Pb$_4$S$_2$SeTe [P4mm] by PET-OMAD-S (machine-learned potential) => cell volume (8 atoms) 228.8 Å³
Ca$_5$Zn$_4$In [P4/mmm] by DFT (r2SCAN) => volume of the unit cell 251.6 Å³, number of formula units Z 1, volume per atom 25.16 Å³
Sr$_2$CuGa$_7$ [P$\bar{4}$m2] by DFT (r2SCAN) => volume of the conventional unit cell 202.1 Å³, number of formula units Z 1, volume per atom 20.21 Å³
YScSb$_2$ [R$\bar{3}$m] by DFT (r2SCAN) => cell volume V (hexagonal axes, 12 atoms) 332.4 Å³, volume per atom 27.70 Å³
Cd4SnGe2SiAs8 [P2] by r²SCAN+rVV10 => cell volume 405.6 Å³, number of formula units Z 1
SrNi3Ge2 [P63/mmc] by DFT (r2SCAN) => volume of the unit cell 198.8 Å³, number of formula units Z 2
NaTi2(AsO4)3 [R-3c] by DFT (r2SCAN) => unit-cell volume (hexagonal axes, 108 atoms) 1517 Å³
TaAs [P6$_3$/mmc] by SCAN => unit cell volume 84.41 Å³, number of formula units Z 2, volume per atom 21.10 Å³
alpha2-Ti$_3$Ga by DFT (PBEsol) => conventional cell volume (8 atoms) 125.7 Å³
zinc-blende GaSb [F-43m] by PBE+D3(BJ) => unit cell volume (Z = 4) 233.9 Å³
WNbAl6 [P4/mmm] by PET-OMat-S (machine-learned potential) => volume of the conventional unit cell (Z = 1) 124.7 Å³, volume per atom 15.59 Å³
NaBiTe$_2$ [Fd$\bar{3}$m] by DFT (r2SCAN) => unit cell volume 2102 Å³, number of atoms in the cell 64
TaNbMoCr [F$\bar{4}$3m] by DFT (PBEsol) => unit-cell volume 246.2 Å³, number of formula units Z 4
MgLaNi$_2$Sb$_2$ [P$\bar{3}$m1] by SCAN => conventional cell volume (6 atoms) 119.1 Å³
SrLaAgSeTe2 [Cmcm] by BLYP => conventional cell volume (Z = 4) 803.8 Å³
HfFe$_2$P$_2$ [Pnma] by DFT (r2SCAN) => cell volume V (20 atoms) 248.6 Å³, volume per atom 12.43 Å³